## wolframite-type NiMoO4
r2SCAN+U+rVV10 results
cell volume: 126.2 Å³
number of atoms in the cell: 12

## Ag15Co15Pt2InSbO38 (space group P3)
r2SCAN+U+rVV10 results
cell volume: 806.4 Å³
number of atoms in the cell: 72

## InGeO (space group C2/m)
r2SCAN meta-GGA results
cell volume: 1026 Å³
number of formula units Z: 16

## intermetallic Y2Zn2Cu (space group C2/m)
HISS results
cell volume (20 atoms): 421.4 Å³
volume per atom: 21.07 Å³

## cadmium zinc selenide (CdZn2Se3) (space group Imm2)
r2SCAN+rVV10 results
cell volume: 290.9 Å³
number of atoms in the cell: 12
volume per atom: 24.24 Å³

## KScW2O8 (space group C2/m)
HSE06 hybrid DFT results
cell volume (Z = 4): 592.3 Å³
volume per atom: 12.34 Å³

## lanthanum silver indium oxide (LaAg2InO4) (space group P-3m1)
r2SCAN meta-GGA results
cell volume: 137.7 Å³
number of formula units Z: 1

## ordered Ga0.4Al0.6As (space group R3m)
SG4 results
cell volume (hexagonal axes, 30 atoms): 680.6 Å³
volume per atom: 22.69 Å³

## calcium rhodium silicide (CaRh3Si2) (space group P6/mmm)
DFT (PBEsol) results
cell volume (Z = 1): 95.21 Å³

## CdAl4Sb4S (space group R3m)
r2SCAN meta-GGA results
cell volume (hexagonal axes, 30 atoms): 859.8 Å³
volume per atom: 28.66 Å³

## PbGe8Si3 (space group P3m1)
WC results
cell volume (Z = 1): 281.0 Å³

## lead zirconium oxide (Pb3Zr2O7) (space group I4/mmm)
SevenNet-l3i5 (machine-learned potential) results
cell volume (Z = 2): 376.4 Å³

## palladium zirconium fluoride (PdZrF6) (space group R-3)
PET-MAD-S 1.6 (machine-learned potential) results
cell volume (hexagonal axes): 354.0 Å³
number of formula units Z: 3
volume per atom: 14.75 Å³

## zirconium niobium sulfide (ZrNbS4) (space group P2/m)
r2SCAN+rVV10 results
cell volume (Z = 1): 129.1 Å³

## intermetallic Pd5Au (space group C2/m)
DFT (PBEsol) results
cell volume (12 atoms): 179.3 Å³

## IrSbTe4 (space group P1)
r2SCAN+rVV10 results
cell volume (78 atoms): 2215 Å³